DFT results

Q: What does r2SCAN meta-GGA give for melt-quenched amorphous SiTiYOxNy (Si:Ti:Y = 84:10:6, O:N = 72:28) (remark: a learned potential made the glass)?
A: The form. energy is -2.371 eV per atom.

Q: What does r2SCAN meta-GGA give for amorphous Si83Sc9Ti8 oxynitride with 9% N (remark: a learned potential made the glass)?
A: The form. energy is -2.789 eV per atom.

Q: What does r2SCAN+D3 give for amorphous As20Se47.2S32.8 (remark: a learned potential made the glass)?
A: The form. energy is 0.034 eV per atom.

Task: estimate the r2SCAN meta-GGA result for melt-quenched amorphous Mg0.42Al0.33Si0.25O1.415 (remark: a learned potential made the glass).
Answer: form. energy -2.986 eV per atom

Task: estimate the r2SCAN+D3 result for melt-quenched amorphous Ga14Ge40S23Te23 (remark: a learned potential made the glass).
Answer: form. energy -0.145 eV per atom

Q: What does r2SCAN+D3 give for melt-quenched amorphous As39S28.7Se18.3Si14 (remark: a learned potential made the glass)?
A: The form. energy is -0.208 eV per atom.